First-principles data

According to DFT (r2SCAN), hexagonal Ga<sub>3</sub>RuY<sub>3</sub>Ge<sub>2</sub> in P-62m has a bulk elastic modulus of 93 GPa. According to DFT (PBEsol), NaAlSeS in C2 has a bulk elastic modulus of 22 GPa. At the DFT (r2SCAN) level, Mg4NbPd5 in P4/mmm shows a bulk elastic modulus of 120 GPa. At the DFT (r2SCAN) level, trigonal Ta<sub>2</sub>FeS<sub>6</sub> in P-31m shows a bulk elastic modulus of 73 GPa. At the DFT (r2SCAN) level, tetragonal Ni<sub>2</sub>TaB<sub>2</sub> in I4/mmm shows a bulk elastic modulus of 298 GPa. At the PET-OMat-S (machine-learned potential) level, orthorhombic MoYN<sub>3</sub> in Ama2 shows a bulk elastic modulus of 131 GPa. According to DFT (r2SCAN), rhombohedral NdNaS<sub>2</sub> in R-3m has a bulk elastic modulus of 45 GPa. At the DFT (r2SCAN) level, monoclinic TiCu<sub>3</sub>Cs<sub>2</sub>F<sub>12</sub> in P2<sub>1</sub>/c shows a bulk elastic modulus of 32 GPa.